First-principles data

[PW91] Ga₂Al₂AsP₃ (Fmm2, #42): unit-cell volume = 693.3 Å³, number of atoms in the cell = 32